Simulation summary

## La3FeC3 (Cmcm)
PBEsol+DMFT results
electronic heat capacity coefficient γ: 14.308 mJ/(mol K²)

## BaSrRu2O6 (No. 44)
PBEsol+DMFT results
electronic heat capacity coefficient γ: 70.20 mJ/(mol K²)

## HfTi3C4 (Pm-3m)
PBEsol+DMFT results
electronic heat capacity coefficient γ: 2.664 mJ/(mol K²)

## V2MoTe6 (No. 187)
PBEsol+DMFT results
electronic heat capacity coefficient γ: 38.835 mJ/(mol K²)